BaLaPd2 (P4/mmm) / GAM / wavenumber of the lowest-lying optical phonon at the Brillouin zone centre (negative if imaginary) 47.40 cm^-1
Ti2VSi3 (Amm2) / PET-OMat-S (machine-learned potential) / wavenumber of the lowest-lying optical phonon at the Brillouin zone centre (negative if imaginary) 147.5 cm^-1
MoSi2-type Ti2Pd (I4/mmm) / EAM (force field) / wavenumber of the lowest-lying optical phonon at the Brillouin zone centre (negative if imaginary) 184.5 cm^-1
Na2TaBiO6 (R3) / PBEsol / wavenumber of the lowest-lying optical phonon at the Brillouin zone centre (negative if imaginary) 39.81 cm^-1 / ε_∞ (isotropic average) 5.954 / directionally averaged long-wavelength refractive index 2.440 / birefringence (n_e − n_o) 0.046
Cd2SnSiP4 (I-4), -1.2% biaxial strain in the (110) plane / PBEsol / wavenumber of the lowest-lying optical phonon at the Brillouin zone centre (negative if imaginary) 57.38 cm^-1
ZrSnO4 (I41/amd) / PBEsol / wavenumber of the lowest-lying optical phonon at the Brillouin zone centre (negative if imaginary) 43.89 cm^-1
Hg2PdCu3 (P-3m1) / r²SCAN / wavenumber of the lowest-lying optical phonon at the Brillouin zone centre (negative if imaginary) 53.97 cm^-1
WC-type molybdenum monocarbide, ε_biax = +2% in the (0001) plane / HSE06 / wavenumber of the lowest-lying optical phonon at the Brillouin zone centre (negative if imaginary) 519.9 cm^-1
Ir2NiPt2 (R-3m) / PBEsol / wavenumber of the lowest-lying optical phonon at the Brillouin zone centre (negative if imaginary) 60.56 cm^-1
Ga4PSb3 (Cm), ε_biax = -2.4% in the (001) plane, all other strains zero / PBEsol / wavenumber of the lowest-lying optical phonon at the Brillouin zone centre (negative if imaginary) 27.32 cm^-1
Sr4Rh4PbSi3 (I4mm) / r²SCAN / wavenumber of the lowest-lying optical phonon at the Brillouin zone centre (negative if imaginary) 76.95 cm^-1
Cd3HgSb4As4 (R3m), ε_biax = +1.5% in the (0001) plane / r²SCAN / wavenumber of the lowest-lying optical phonon at the Brillouin zone centre (negative if imaginary) 34.83 cm^-1
A15 Mo3Sn (Pm-3n), ε_biax = -3% in the (001) plane / r²SCAN / wavenumber of the lowest-lying optical phonon at the Brillouin zone centre (negative if imaginary) 102.8 cm^-1
Nb2RuAg (P4/mmm) / PBEsol / wavenumber of the lowest-lying optical phonon at the Brillouin zone centre (negative if imaginary) 120.2 cm^-1
Rh2ZnAl (Fm-3m), +2% [001] uniaxial strain / HSE06 / wavenumber of the lowest-lying optical phonon at the Brillouin zone centre (negative if imaginary) 194.6 cm^-1
Cu2ZnSnSe4 (I-42m), -0.8% uniaxial strain along [110] / r²SCAN / wavenumber of the lowest-lying optical phonon at the Brillouin zone centre (negative if imaginary) 59.09 cm^-1